At the r²SCAN level, Mg5Ag4Ga4 (space group I4/m) shows an interband ε2 (3 eV) of 6.9 and an interband ε2 (5 eV) of 1.4. At the r²SCAN level, hexagonal ErCo4B (space group P6/mmm) shows an interband ε2 (0.5 eV) of 72, an interband ε2 (0.75 eV) of 57, an interband ε2 (1 eV) of 50, an interband ε2 (1.25 eV) of 37, an interband ε2 (1.5 eV) of 31 and an interband ε2 (2 eV) of 22. According to r²SCAN, hexagonal ThMgZn4 (space group P6/mmm) has an interband ε2 (3 eV) of 12 and an interband ε2 (5 eV) of 10. According to r²SCAN, cubic SrCaMgGa (space group F-43m) has an interband ε2 (0.5 eV) of 61, an interband ε2 (0.75 eV) of 29, an interband ε2 (1 eV) of 24, an interband ε2 (1.25 eV) of 18, an interband ε2 (1.5 eV) of 17 and an interband ε2 (2 eV) of 18. According to r²SCAN, tetragonal Y2ScPd9 (space group P4/mmm) has an interband ε2 (3 eV) of 18 and an interband ε2 (5 eV) of 8.7. According to r²SCAN, orthorhombic Pt3AgB (space group Imm2) has an interband ε2 (3 eV) of 11 and an interband ε2 (5 eV) of 7.5. According to r2SCAN+rVV10, sylvanite AgAuTe4 has an interband ε2 (3 eV) of 9.7 and an interband ε2 (5 eV) of 6.8. According to r²SCAN, Zr2Pt4Al3 (space group Cmce) has an interband ε2 (3 eV) of 12 and an interband ε2 (5 eV) of 10. At the r²SCAN level, tetragonal Hf5Si3 (space group I4/mcm) shows an interband ε2 (0.5 eV) of 97, an interband ε2 (0.75 eV) of 41, an interband ε2 (1 eV) of 25, an interband ε2 (1.25 eV) of 22, an interband ε2 (1.5 eV) of 16 and an interband ε2 (2 eV) of 16. According to r²SCAN, MgTa5Ir6 (space group Immm) has an interband ε2 (0.5 eV) of 25, an interband ε2 (0.75 eV) of 29, an interband ε2 (1 eV) of 34, an interband ε2 (1.25 eV) of 38, an interband ε2 (1.5 eV) of 36 and an interband ε2 (2 eV) of 32. According to r²SCAN, monoclinic Ca2Pt6P (space group C2/m) has an interband ε2 (0.5 eV) of 40, an interband ε2 (0.75 eV) of 43, an interband ε2 (1 eV) of 35, an interband ε2 (1.25 eV) of 40, an interband ε2 (1.5 eV) of 35 and an interband ε2 (2 eV) of 18. At the r²SCAN level, orthorhombic SrPd5Sn3 (space group Cmcm) shows an interband ε2 (0.5 eV) of 84, an interband ε2 (0.75 eV) of 53, an interband ε2 (1 eV) of 39, an interband ε2 (1.25 eV) of 30, an interband ε2 (1.5 eV) of 20 and an interband ε2 (2 eV) of 14. According to r²SCAN, tetragonal Pt2CoAl (space group I4/mmm) has an interband ε2 (3 eV) of 16 and an interband ε2 (5 eV) of 6.7. According to r²SCAN, TiCoSi (space group P-62m) has an interband ε2 (0.5 eV) of 16, an interband ε2 (0.75 eV) of 17, an interband ε2 (1 eV) of 21, an interband ε2 (1.25 eV) of 24, an interband ε2 (1.5 eV) of 27 and an interband ε2 (2 eV) of 29. According to r²SCAN, Ca6Au5Bi (space group Cmmm) has an interband ε2 (3 eV) of 5.7 and an interband ε2 (5 eV) of 5.6. According to r²SCAN, tetragonal CaRu2Ga2B (space group P4/mmm) has an interband ε2 (3 eV) of 11 and an interband ε2 (5 eV) of 9.0. At the r2SCAN+rVV10 level, BaIn2As (space group P4mm) shows an interband ε2 (0.5 eV) of 0.04, an interband ε2 (0.75 eV) of 4.2, an interband ε2 (1 eV) of 14, an interband ε2 (1.25 eV) of 13, an interband ε2 (1.5 eV) of 13 and an interband ε2 (2 eV) of 15. At the r²SCAN level, tetragonal Pd8Au (space group I4/mmm) shows an interband ε2 (3 eV) of 9.5 and an interband ε2 (5 eV) of 4.9. At the r²SCAN level, Ti4MoCo3 (space group P4/mmm) shows an interband ε2 (0.5 eV) of 61, an interband ε2 (0.75 eV) of 42, an interband ε2 (1 eV) of 27, an interband ε2 (1.25 eV) of 26, an interband ε2 (1.5 eV) of 27 and an interband ε2 (2 eV) of 23. According to r²SCAN, YNi3Ga2 (space group P-62m) has an interband ε2 (3 eV) of 10 and an interband ε2 (5 eV) of 7.5. According to r2SCAN+rVV10, Mg7Bi3N2 (space group Cmmm) has an interband ε2 (3 eV) of 12 and an interband ε2 (5 eV) of 8.9. According to r²SCAN, Ba3Cu4Zn2 (space group C2/m) has an interband ε2 (0.5 eV) of 82, an interband ε2 (0.75 eV) of 48, an interband ε2 (1 eV) of 34, an interband ε2 (1.25 eV) of 26, an interband ε2 (1.5 eV) of 19 and an interband ε2 (2 eV) of 11. At the r2SCAN+rVV10 level, Sr6IrZn (space group C2/m) shows an interband ε2 (0.5 eV) of 60, an interband ε2 (0.75 eV) of 38, an interband ε2 (1 eV) of 25, an interband ε2 (1.25 eV) of 18, an interband ε2 (1.5 eV) of 16 and an interband ε2 (2 eV) of 7.5. At the r²SCAN level, orthorhombic CaYGa (space group Pnma) shows an interband ε2 (3 eV) of 11 and an interband ε2 (5 eV) of 4.9.